Calculated properties

Within r²SCAN+rVV10, Zr4GeC2Se (P-6m2) is found to have a unit cell volume (8 atoms) of 131.5 Å³.
Within r2SCAN meta-GGA, InAl5N6 (P31m) is found to have a unit cell volume of 133.7 Å³ and a number of formula units Z of 1.
TaWMo2C4 (P3m1) was studied in r2SCAN meta-GGA, where its unit cell volume equals 85.36 Å³ and its number of atoms in the cell equals 8.
Within DFT (PBE), NaCaMoN3 (Cc) is found to have a unit cell volume (24 atoms) of 392.2 Å³.
Within r2SCAN meta-GGA, BaCdO2 (Pnma) is found to have a unit cell volume (16 atoms) of 270.7 Å³.
Within DFT (PBE), Li3Cl2Br (P-6m2) is found to have a unit cell volume (6 atoms) of 112.1 Å³ and a volume per atom of 18.69 Å³.
Within DFT (PBEsol), ordered Al0.75Ga0.25N (Amm2) is found to have a unit cell volume (16 atoms) of 178.3 Å³ and a volume per atom of 11.14 Å³.
Within HSE06 hybrid DFT, Pt2Mo-type MoNi2 (Immm) is found to have a unit cell volume (6 atoms) of 71.29 Å³.
Within r2SCAN meta-GGA, Cu2MnSiSe4 (I-42m) is found to have a unit cell volume (Z = 2) of 346.4 Å³ and a volume per atom of 21.65 Å³.
CuAu-ordered GaAlN2 was studied in revTPSS, where its unit cell volume equals 44.05 Å³ and its number of formula units Z equals 1.
Within DFT (PBEsol), RuIrSi4 (R-3m) is found to have a unit cell volume (hexagonal axes) of 270.1 Å³ and a number of atoms in the cell of 18.
TlPtBiO6 (P312) was studied in DFT (PBEsol), where its unit cell volume (9 atoms) equals 119.1 Å³.
Within r²SCAN+rVV10, Na3BP2 (P2_1/c) is found to have a unit cell volume of 539.5 Å³ and a number of atoms in the cell of 24.
TaSn2 (P6422) was studied in PET-OMAD-S (machine-learned potential), where its unit cell volume equals 181.1 Å³ and its number of formula units Z equals 3.
Within r²SCAN+SOC, ScPt6In (P4/mmm) is found to have a unit cell volume (Z = 1) of 127.4 Å³ and a volume per atom of 15.93 Å³.
LaAgOTe (P3m1) was studied in DFT (PBEsol), where its unit cell volume equals 100.4 Å³ and its number of formula units Z equals 1.
NaSnBr3 (P2_1) was studied in rev-vdW-DF2, where its unit cell volume equals 320.4 Å³ and its number of formula units Z equals 2.
ScCu3As2 (P-3m1) was studied in r2SCAN meta-GGA, where its unit cell volume (Z = 1) equals 90.96 Å³ and its volume per atom equals 15.16 Å³.
Within r2SCAN meta-GGA, GeSi2O6 (C222) is found to have a unit cell volume of 261.4 Å³ and a number of atoms in the cell of 18.
Within r2SCAN meta-GGA, GaTaO4 (I4_1md) is found to have a unit cell volume of 260.4 Å³ and a number of atoms in the cell of 24.
Within DFT (PBE), beta-AlGaO3 (C2/m) is found to have a unit cell volume (20 atoms) of 204.1 Å³ and a volume per atom of 10.20 Å³.
Li3Sb (Pm-3m) was studied in DFT-LDA, where its unit cell volume (4 atoms) equals 68.55 Å³ and its volume per atom equals 17.14 Å³.
Within DFT (PBE), rhombohedral LaCrO3 (remark: not the ground state) is found to have a unit cell volume (hexagonal axes) of 359.5 Å³, a number of atoms in the cell of 30 and a volume per atom of 11.98 Å³.
Within SevenNet-0 (machine-learned potential), Ag2HgSnS4 (Pmn2_1) is found to have a unit cell volume of 410.3 Å³ and a number of formula units Z of 2.
Within r²SCAN+D4, In2Al2PSbAs2 (Pm) is found to have a unit cell volume of 208.6 Å³ and a number of formula units Z of 1.
Ga3BNP3 (Amm2) was studied in r2SCAN meta-GGA, where its unit cell volume equals 250.3 Å³, its number of formula units Z equals 2 and its volume per atom equals 15.64 Å³.
Within DFT-LDA, antifluorite Na2Se is found to have a unit cell volume of 294.4 Å³, a number of formula units Z of 4 and a volume per atom of 24.53 Å³.
TiMoN (I-4m2) was studied in DFT (PBEsol), where its unit cell volume (Z = 4) equals 140.5 Å³.
ScGeSbTe4 (Cmme) was studied in r2SCAN meta-GGA, where its unit cell volume equals 852.6 Å³, its number of formula units Z equals 4 and its volume per atom equals 30.45 Å³.
Within DFT (PBEsol), CoAg2Cu (P-6m2) is found to have a unit cell volume of 55.82 Å³, a number of atoms in the cell of 4 and a volume per atom of 13.96 Å³.
Within r2SCAN meta-GGA, K2LiVO4 (C2/m) is found to have a unit cell volume (Z = 4) of 480.3 Å³.
TiSiSe (P4/nmm) was studied in r2SCAN meta-GGA, where its unit cell volume (6 atoms) equals 103.0 Å³.